LiICl6 [R-3] by time-dependent LDA => position of the main maximum of −Im(1/ε) in TD-DFT 20.7 eV
tetragonal Ti$_3$K$_2$Cs$_2$F$_{13}$ [P4/mmm] by r2SCAN+U => volume per atom 18.1 Å³ per atom